At the DFT (r2SCAN) level, Mn4Co11Ga5 in R-3m shows an E_above_hull of 0.0 meV per atom, an E_coh per atom of 4.17 eV/atom, a N(E_F) of 0.44 per eV per atom, a Sommerfeld constant without mass enhancement of 20.6 mJ/(mol K²) and a crystal density of 8.73 g cm⁻³. At the DFT (r2SCAN) level, ZrZn3 in P63/mmc shows an E_above_hull of 0.0 meV per atom, an E_coh per atom of 2.85 eV/atom, a N(E_F) of 0.42 per eV per atom, a Sommerfeld constant without mass enhancement of 4.00 mJ/(mol K²) and a crystal density of 7.45 g cm⁻³.